Simulation summary

AlBPSb (Pm), -1% biaxial strain in the (001) plane; GGA-PBEsol; strain energy per atom: 1.331 meV atom⁻¹; mean biaxial stress (tension positive): -0.987 GPa
Ge₃Si₅ (R3m), uniaxially strained by -0.8% along [0001]; PET-OMAD-S (machine-learned potential); strain energy per atom: 0.612 meV atom⁻¹; uniaxial stress (tension positive): -1.150 GPa
AlSiS (R-3m), +1.5% biaxial strain in the (0001) plane, other dimensions held; LDA; strain energy per atom: 4.574 meV atom⁻¹; mean biaxial stress (tension positive): 2.271 GPa
stannite copper cadmium germanium selenide (I-42m), uniaxially strained by +2.4% along [110]; MACE-MPA-0 (machine-learned potential); strain energy per atom: 2.509 meV atom⁻¹; uniaxial stress (tension positive): 1.392 GPa